According to DFT (PBEsol), orthorhombic copper cadmium germanium selenide (Cu2CdGeSe4) in Pmn21 has a cell volume of 362.0 Å³ and a number of formula units Z of 2.

According to GFN1-xTB (tight binding), trigonal WSSe in P3m1 has a cell volume of 214.3 Å³ and a number of formula units Z of 4.

According to rVV10, trigonal SnSb4Te7 in P-3m1 has a cell volume V (Z = 1) of 408.4 Å³.

At the DFT (PBE) level, B2 rhodium aluminide in Pm-3m shows a cell volume (2 atoms) of 27.15 Å³ and a volume per atom of 13.58 Å³.

According to PET-OMat-S (machine-learned potential), SrSi2 in P4332 has a unit cell volume of 282.3 Å³ and a number of atoms in the cell of 12.

According to SevenNet-0 (machine-learned potential), monoclinic ordered CdS0.25Se0.5Te0.25 in Cm has a cell volume V of 486.4 Å³ and a number of atoms in the cell of 16.

According to r2SCAN+rVV10, trigonal Zr2Ta2SnC3Sb in P3m1 has a unit cell volume of 145.0 Å³ and a number of atoms in the cell of 9.

At the DFT (PBEsol) level, tetragonal Ti8AgPdZn2 in I4/mmm shows a volume of the conventional unit cell of 381.2 Å³ and a number of formula units Z of 2.